Al₃CuHf₂ (P6₃/mmc) by r2SCAN -> 5d-projected local density of states at the Fermi level per eV per hafnium atom 1.09, 3d-projected local density of states at the Fermi level per eV per copper atom 0.12, 3p-projected local density of states at the Fermi level per eV per aluminum atom 0.18
CeN₅Y₄ (I4/m) by r2SCAN -> one-dimensional rms displacement of Ce atoms at 0 K 0.030 angstrom, one-dimensional rms displacement of Y atoms at 0 K 0.034 angstrom, one-dimensional rms displacement of N atoms at 0 K 0.058 angstrom
ilmenite cadmium metastannate by PBEsol (remark: doubtful) -> total (electronic + ionic) dielectric constant 12.8
B₆C₃ScTh₂ (P6/mmm) by r2SCAN -> unscreened Drude plasma frequency ħω_p 4.34 eV, unscreened plasma energy (minimum over polarisation directions) 4.29 eV, lowest bulk plasmon energy 17.41 eV, solar absorptance at zero transmittance 49 %, T_vis of a 10 nm film 38 %, width of the hyperbolic region 0.00 eV
Li2ZnSnTe4 (I-42m) by r2SCAN+rVV10 -> net spin moment 0.00 μB per atom
film of CaSe(100) on Ag₂GeS₃(110) by r2SCAN+rVV10 with HSE06 band edges -> ΔEv (CaSe relative to Ag₂GeS₃) -0.366 eV, ΔEc (CaSe relative to Ag₂GeS₃) 0.860 eV
CoMn₂Po₃ (P6₃/mcm) by r2SCAN -> atomic volume 24.8 Å³ per atom
GeHf (Cmcm), (111) surface plane by r2SCAN -> vacuum work function 4.19 eV
Mg₉Pd₄Y₁₁ (Cmmm) by r2SCAN -> magnetization 0.020 T, spin polarization at the Fermi level -1 %
Mn₂Ni₆O₁₈PbTe₃ (P6₃/m) by r2SCAN+U -> net spin moment 0.00 μB per atom
BiCGeSc₄ (Cmcm) by r2SCAN -> principal EFG component Vzz at the Ge site -4.19 ×10²¹ V/m², asymmetry parameter of the electric field gradient at Ge 0.04, abs(CQ) for Ge 19.8 MHz, highest pure quadrupole resonance frequency of germanium 3.31 MHz, principal EFG component Vzz at the C site 0.56 ×10²¹ V/m², asymmetry parameter of the electric field gradient at C 0.04
Er₇FeI₁₂ (R-3) by HSE06 (remark: 4f moments left out) -> size of the largest magnetic moment inside any iron atomic sphere 1.32 Bohr magnetons, size of the largest magnetic moment inside any erbium atomic sphere 0.11 Bohr magnetons
AgCu₂F₈Sn (C2/m) by r2SCAN+U -> electronic DOS at the Fermi energy 0.51 per eV per atom
Al₂OsTi (F-43m) by BEEF-vdW -> formation energy from the elements -0.52 eV atom⁻¹
La5YN6 (C2/m) by r2SCAN+SOC -> split-off energy Δso 0.31 eV, VB spin splitting 0.00 meV, linear-in-k valence-band spin-splitting parameter 0.00 eV Å, CB spin splitting 0.00 meV, spin-splitting strength α in the conduction band 0.00 eV Å
C₄Th₃Zr (R-3m), (01-18) surface plane by r2SCAN -> vacuum work function 2.96 eV
Ca₂Cu₂In₃ (C2/m) by PBEsol -> atomic volume 21.7 Å³ per atom
Al₅As₆In (R3), neutral Va_As (site 3 of 4), 24-atom host supercell by r2SCAN -> maximum spin magnetic moment on a single atom 0.084 Bohr magnetons
Cl₆H₂Ru (C2/c) by r2SCAN+rVV10 -> Ru local moment 1.17 Bohr magnetons
NaNpH2Cl8 (P-1) by r2SCAN+rVV10 -> conduction-band density-of-states effective mass 7.0 m_0, effective density of states in the conduction band at 300 K 4.7e+20 cm^-3, splitting between the lowest CB and the next like-spin CB 0.02 eV, energy distance to the bottom of the conduction band of opposite spin 0.70 eV, mh* 12 m_0, density-of-states mass md* for holes 6.9 m_0
Mo₄W₅ (I4/mmm) by HSE06 -> atomic volume 15.6 Å³ per atom
LiMn2O4 (C2/m) by r2SCAN+U -> Curie-Weiss temperature θCW 2.2 K [experimental value: LiMn2O4 (Fd-3m): Curie-Weiss temperature -260 K]
CaCuIn₅ (P4/mmm) by r2SCAN -> spectral reflectance R(λ) at 450 nm 72 %, spectral reflectance R(λ) at 550 nm 78 %, spectral reflectance R(λ) at 633 nm 78 %, spectral reflectance R(λ) at 650 nm 78 %
SeTeY₂ (P6₃/mmc), neutral Te_Se, 32-atom supercell, elemental reference states by r2SCAN -> formation energy 1.17 eV
bismuth titanate (Pc) by r2SCAN shifted to the HSE06 gap+SOC -> absorption threshold for vertical transitions at α = 1 μm⁻¹ 4.01 eV, calculated optical absorption onset relative to Eg 0.32 eV, absorption threshold for vertical transitions at α = 10 μm⁻¹ 4.31 eV, direct absorption coefficient at 589 nm 0.00 per μm, limiting efficiency of a 0.5-micrometre-thick solar cell based on the direct absorption spectrum 0.1 %
Eu₅O₁₅Ta₄ (P-3m1) by r2SCAN -> number of electrons in occupied 2p states per O atom 4.9, O 2p-band center vs. EF (occupied states) -5.79 eV
GaAlP2 (P-4m2), neutral Ga vacancy, Ga-rich by r2SCAN -> E_f (unrelaxed) 4.93 eV, change in net magnetic moment 3 Bohr magnetons
Al₇Cu₆Pd (P2/m) by LDA -> DOS near EF (about ±0.4 eV) 0.241 states/eV per atom
BaLa₂O₇W (P2₁/c) by r2SCAN -> formation energy relative to the convex hull 0.0 meV/atom, crystal binding energy relative to isolated atoms 6.71 eV atom⁻¹, calculated density 7.30 g/cm^3, formation enthalpy with spin-orbit coupling -3.276 eV atom⁻¹
Al₁₂Mg₁₆Mn (Cm) by r2SCAN (remark: metallic, and in good metals electrons carry most of the heat) -> bulk modulus divided by modulus of rigidity 1.82, longitudinal elastic wave velocity (vl) 6.48 km/s, transverse sound velocity 3.65 km/s, mean sound speed 4.07 km/s, ΘD 451 K, amorphous limit of the lattice thermal conductivity 1.1 W/m-K
C₁₅H₁₃Br₃N₂O₃ (P-1) by r2SCAN+rVV10 -> formation energy relative to the convex hull 317 meV/atom, crystal binding energy relative to isolated atoms 4.83 eV atom⁻¹, calculated density 2.08 g/cm^3
Na₃LiMo₂O₈·6H₂O (R3c) by r2SCAN -> formation energy relative to the convex hull 1 meV/atom, crystal binding energy relative to isolated atoms 4.20 eV atom⁻¹, calculated density 2.50 g/cm^3